- tetragonal Sc-Au compound ScAu2 [I4/mmm]: PBEsol + SOC electron phonon coupling lambda 0.18, three lowest branches share of lambda 47 %, superconducting temperature 0.00 K, superconducting temperature anisotropic 0.00 K, Sommerfeld coefficient with phonon enhancement 2.9 mJ/(K² mol of formula units), states of both spins at Fermi level 0.35 per eV per atom
- FeOCl-type TiNI, electrons in the conduction band: r2SCAN + SOC (remark: The undoped crystal's own electrons and holes change the coefficient by 10 μV/K or more up to 10¹⁹ per cm³ at 300 K, up to 10²⁰ at 600 K and up to 10²⁰ at 900 K, and the second set's often at heavier doping and lower temperature too. Those values, of which some even have their sign reversed, hang on the gap, and on giving electrons and holes the same relaxation time. r2SCAN usually makes a gap too narrow. HSE06 gives these bands a gap of 0.47 eV) Seebeck coefficient at 300 K (doping 1e+18 per cm³) -46 μV/K, Seebeck coefficient at 300 K (doping 1e+19 per cm³) -124 μV/K, Seebeck coefficient at 300 K (doping 1e+20 per cm³) -59 μV/K